Simulation summary

Formula  Space group  Method  Volume [Å³ per atom]
Mn₂Fe₃Pd₂  #107  PET-OMat-S (machine-learned potential)  12.8
Mo2AlRh  P4/mmm  GGA-PBEsol  14.5